hexagonal Zn(0001) on tetragonal PbTiO₃(210) | r2SCAN+rVV10 with HSE06 band edges (remark: this method failed a lab check: a barrier's change between two metals on one substrate) | electron barrier 0.53 eV | hole barrier 2.33 eV
Sn(100) on BN(0001) (layered boron nitride structure) | r2SCAN+rVV10 with HSE06 band edges | electron barrier 2.84 eV
cubic NiAl(110) on cubic Ag₂O(110) | r2SCAN+rVV10 with HSE06 band edges (remark: this method failed a lab check: a barrier's change between two metals on one substrate) | electron barrier 0.04 eV | hole barrier 0.99 eV
P63/mmc Mg(10-10) on P4/mmm K2PtCl4(100) | r2SCAN+rVV10 with HSE06 band edges (remark: this method failed a lab check: a barrier's change between two metals on one substrate) | electron barrier 0.72 eV | hole barrier 2.35 eV
Pm-3m ThTe(110) on Ia-3 Pr2O3(110) | r2SCAN+rVV10 with HSE06 band edges (remark: this method failed a lab check: a barrier's change between two metals on one substrate; 4f levels left out) | electron barrier 0.99 eV | hole barrier 4.06 eV
ZrRh3 on 4H-SiC(0001) | r2SCAN with HSE06 band edges (remark: this method failed its lab check) | electron barrier 1.28 eV | hole barrier 1.86 eV
interface between LaRu₂ and Ge(110) | r2SCAN with HSE06 band edges (remark: this method failed its lab check) | electron barrier 0.78 eV | hole barrier -0.13 eV
P4/mmm TiAl(001) on I-42d CdSiAs2(110) | r2SCAN+rVV10 with HSE06 band edges (remark: this method failed a lab check: a barrier's change between two metals on one substrate) | electron barrier 0.615 eV | hole barrier 0.838 eV
L12 VRh₃(110) on cubic ZnS(110) | r2SCAN+rVV10 with HSE06 band edges (remark: this method failed a lab check: a barrier's change between two metals on one substrate) | electron barrier 1.59 eV | hole barrier 1.82 eV
a-LaO₀.₉₁N₀.₃₉ on GaN | r2SCAN with hybrid band edges (remark: a learned potential made the glass; this method failed a lab check: barrier for electrons) | electron barrier 0.331 eV
fcc Au(110) on hexagonal InGaO₃(112̄0), coincidence cell 2 | r2SCAN+rVV10 with HSE06 band edges (remark: this method failed a lab check: a barrier's change between two metals on one substrate) | electron barrier 0.705 eV | hole barrier 2.59 eV
tetragonal MoSi₂(001) on tetragonal BaHfN₂(001) | r2SCAN+rVV10 with HSE06 band edges (remark: this method failed a lab check: a barrier's change between two metals on one substrate) | electron barrier 1.79 eV | hole barrier 0.351 eV